Computed values

TlMgGaI<sub>2</sub>Br<sub>4</sub> (C2, monoclinic) was studied in LDA, where its unit-cell volume (18 atoms) equals 554.8 Å³. Within PBE+D3(BJ), BiSb<sub>3</sub>Te<sub>6</sub> (R3m, rhombohedral) is found to have a unit-cell volume (hexagonal axes, 30 atoms) of 959.8 Å³. NaYP2S6 (C2) was studied in r2SCAN+rVV10, where its unit-cell volume (20 atoms) equals 471.6 Å³. Within OFR2, Ti<sub>5</sub>In<sub>11</sub> (P4mm, tetragonal) is found to have a unit-cell volume (Z = 1) of 320.9 Å³. Within revTPSS, LuYO<sub>4</sub> (Cm, monoclinic) is found to have a unit-cell volume of 145.6 Å³ and a number of atoms in the cell of 12. CdWN<sub>2</sub> (P6<sub>3</sub>/mmc, hexagonal) was studied in r2SCAN, where its unit-cell volume equals 90.56 Å³, its number of atoms in the cell equals 8 and its volume per atom equals 11.32 Å³. Within optPBE-vdW, CaPtZn<sub>2</sub> (P4/mmm, tetragonal) is found to have a unit-cell volume of 75.35 Å³ and a number of atoms in the cell of 4. Cd<sub>2</sub>Pb<sub>2</sub>SnS<sub>5</sub> (R3m, rhombohedral) was studied in PET-OMat-S+D3(BJ) (machine-learned potential), where its unit-cell volume (hexagonal axes, Z = 3) equals 693.3 Å³. Within PET-OMat-S+D3(BJ) (machine-learned potential), NaBeAs (P6<sub>3</sub>/mmc, hexagonal) is found to have a unit-cell volume (Z = 2) of 107.5 Å³. Within rev-vdW-DF2, MoTe2 (P-6m2) is found to have a unit-cell volume (Z = 3) of 236.3 Å³. Within r2SCAN+U+rVV10, MnAl<sub>2</sub>I<sub>6</sub>Br<sub>2</sub> (C2/m, monoclinic) is found to have a unit-cell volume of 861.7 Å³ and a number of formula units Z of 2. Within r2SCAN, BaSrAuN (Cmcm, orthorhombic) is found to have a unit-cell volume (16 atoms) of 407.8 Å³ and a volume per atom of 25.49 Å³.